Simulation summary

YMnPaO6 in P312, No. 149 by r2SCAN+U -> computed Eg^dir 2.14 eV, computed Eg^SOC 2.04 eV